With GGA-PBEsol, we obtain for β-Ga2O3 (C2/m) a cell volume of 211.6 Å³, a number of atoms in the cell of 20 and a volume per atom of 10.58 Å³.

With r²SCAN+U, we obtain for Sr2FeZrO6 (Fm-3m) a unit cell volume of 509.6 Å³ and a number of formula units Z of 4.

With r²SCAN+rVV10, we obtain for ilmenite NaSbO3 (R-3) a conventional cell volume (hexagonal axes) of 383.1 Å³ and a number of atoms in the cell of 30.

Calculations on Sc3FeRu4 (P4/mmm) with r²SCAN yield a cell volume of 123.8 Å³, a number of atoms in the cell of 8 and a volume per atom of 15.47 Å³.

With GGA-PBEsol, we obtain for Hf3Ti3N4O6 (Cm) a unit-cell volume of 400.3 Å³ and a number of formula units Z of 2.

With PET-OMat-S (machine-learned potential), we obtain for Sc2Fe2Zn (Immm) a unit cell volume (Z = 2) of 160.1 Å³ and a volume per atom of 16.01 Å³.

Calculations on K4ZnCSe (R3m) with PET-OMat-S (machine-learned potential) yield a unit-cell volume (hexagonal axes, Z = 3) of 680.7 Å³.

Calculations on Mn4OsPd27 (Pm-3m) with r²SCAN yield a cell volume of 474.6 Å³ and a number of formula units Z of 1.

With PET-MAD-S 1.6+D3(BJ) (machine-learned potential), we obtain for KHTe (P1) (remark: doubtful) a volume of the conventional unit cell of 169.7 Å³, a number of atoms in the cell of 6 and a volume per atom of 28.28 Å³.

Calculations on Ni9GeAs2 (P4/mmm) with r²SCAN yield a unit cell volume (12 atoms) of 133.7 Å³.

With r²SCAN+rVV10, we obtain for cesium tetrathiotungstate (Pnma) a cell volume (Z = 4) of 922.3 Å³.

Calculations on HgAlSiSb3 (P3m1) with r²SCAN+rVV10 yield a cell volume (Z = 13) of 2158 Å³.

Calculations on chalcopyrite cadmium germanium arsenide with r²SCAN yield a volume of the unit cell (16 atoms) of 405.0 Å³ and a volume per atom of 25.31 Å³.

With LDA, we obtain for hexagonal potassium bismuthide (P63/mmc) a volume of the unit cell of 331.2 Å³, a number of atoms in the cell of 8 and a volume per atom of 41.40 Å³.

Calculations on Ta2Nb3 (R-3m) with PET-OMat-S (machine-learned potential) yield a cell volume (hexagonal axes) of 274.4 Å³ and a number of formula units Z of 3.

With r²SCAN, we obtain for TiNi4Cu3 (I4/mmm) a unit cell volume of 181.3 Å³, a number of atoms in the cell of 16 and a volume per atom of 11.33 Å³.